compound & space group & method & result \\
\hline
CaYB$_{2}$O$_{6}$ & R$\bar{3}$, rhombohedral & PBEsol & unit cell volume (hexagonal axes, 30 atoms) 365.0 Å³ \\
Zr$_{6}$RuIn$_{2}$ & P$\bar{6}$2m, hexagonal & HSE06 & unit cell volume (Z = 1) 197.0 Å³ \\
Sr3PtZn3 & C2/m & r²SCAN & unit cell volume (Z = 4) 763.0 Å³; volume per atom 27.25 Å³ \\
sigma-phase Ta$_{2}$Al & - & PBEsol & unit cell volume (Z = 10) 501.4 Å³ \\